Simulation summary

According to DFT (r2SCAN), IrAsSe (space group Pca21) (at 600 K) has a phonon thermal conductivity of 11 W/mK, a lattice thermal conductivity κ$_l$ in the absence of isotopic disorder of 11 W/mK, a lattice thermal conductivity κ$_L$ for 100 nm grains of 6.8 W/mK, a thermal diffusivity due to phonons of 4.9 mm²/s, a volumetric specific heat at constant volume of 2.28 MJ/(m³ K) and a heat-capacity-weighted anharmonic phonon linewidth as a percentage of frequency of 0.47. At the PET-OMat-S (machine-learned potential) level, Li$_2$NaSb (space group R3m, no. 160) shows an isotropic shear modulus μ (Hill approximation) of 13.12 GPa, a modulus of elasticity (Hill average) of 31.50 GPa, a C$_{11}$ of 61.65 GPa, a C$_{12}$ of 11.42 GPa, a C$_{13}$ of 1.74 GPa and a C$_{33}$ of 24.27 GPa. According to DFT (r2SCAN), Al6N5P (space group P31m) (+1.2% biaxial strain in the (0001) plane) has an a-axis lattice constant of 5.663 Å, a cell parameter along the c axis of 5.126 Å, a crystallographic density D$_x$ of 3.066 g/cm³, an average nearest-neighbor distance ⟨d$_{NN}$⟩ of 1.937 Å, a smallest first-neighbour distance of aluminum of 1.883 Å and a first-shell Al bond distance (max.) of 2.010 Å. At the r2SCAN shifted to the HSE06 gap level, O$_5$OsSr (space group Cc, no. 9) shows a photon energy hν at the 1 per micron onset of direct absorption of 3.03 eV, a computed absorption threshold measured from the band-gap energy of 0.20 eV, a photon energy hν at the 10 per micron onset of direct absorption of 3.52 eV, a direct optical absorption coefficient α at λ = 589 nm of 0.00 per μm and an ideal solar cell efficiency for a 0.5 μm thick absorber with direct absorption only of 3.9 %. At the DFT (r2SCAN) level, Al$_9$Sc$_2$Y (space group P4/mmm, no. 123) shows a shortest Al–Al bond length of 2.89 Å, a closest Sc–Al contact distance of 2.89 Å and a closest Y–Al contact distance of 2.93 Å. According to DFT (PBEsol), C$_4$NbVW$_2$ (space group Cmm2, no. 35) has a bulk resistivity at room temperature of 34.2 μΩ cm. According to DFT (r2SCAN), CaCu$_3$O$_6$Sr$_2$ (space group P4/mmm, no. 123) has a bulk modulus under hydrostatic loading of 97.4 GPa. According to r2SCAN+U, FeNi$_3$O$_{24}$P$_6$Sn$_2$ (space group R3, no. 146) has a magnetization of 0.054 T and a spin polarization P at the Fermi energy of 97 %. According to GFN1-xTB (tight binding), Pb$_5$Se$_7$Sn$_2$ (space group Immm, no. 71) (29% unlike-species pairs, Immm ordering) has a mean atomic volume of 24.9 A^3/atom. According to r2SCAN+rVV10, RbRuS$_2$ (space group C2/c, no. 15) has an electron effective mass m* of 2.80 m₀. According to r2SCAN+rVV10, P21/c MoO2(010) on P63/mmc Ti2AlN(0001) has a work of separation per unit area of 4.31 J/m², a minimum distance across the interface d$_{min}$ of 1.87 Å and a ΔΦ (MoO$_2$ relative to Ti$_2$AlN) of 1.36 eV. According to DFT (r2SCAN), CrHfZn$_4$ (space group F$\bar{4}$3m, no. 216) has a formation energy from the elements of -0.13 eV atom⁻¹. According to r2SCAN+rVV10, DyIS (space group Pmmn, no. 59) has a c$_v$ at 298 K of 0.221 kJ/(kg K). At the r2SCAN+SOC level, ordered In$_{0.5}$Ga$_{0.5}$N (space group I$\bar{4}$2d, no. 122) (remark: The undoped crystal's own electrons and holes change the coefficient by 10 μV/K or more up to 10¹⁹ per cm³ at 900 K, and the second set's often at heavier doping and lower temperature too. Those values hang on the gap, and on giving electrons and holes the same relaxation time. r2SCAN usually makes a gap too narrow. HSE06 gives these bands a gap of 1.50 eV) shows an intrinsic carrier density at 600 K of 1.2e+16 per cm³ and an intrinsic carrier density at 900 K of 3e+17 per cm³. At the PET-OMat-S (machine-learned potential) level, BaRhSi (space group P2$_1$3, no. 198) shows a mean atomic volume of 24.8 A^3/atom. According to r2SCAN0, cesium tetragermanate (space group P2$_1$2$_1$2$_1$, no. 19) has a computed smallest valence-to-conduction band separation at the same k-point of 6.03 eV, a crystallographic density D$_x$ of 4.68 g/cm³ and a signed distance to the hull of all other phases (positive above) of 24 meV per atom.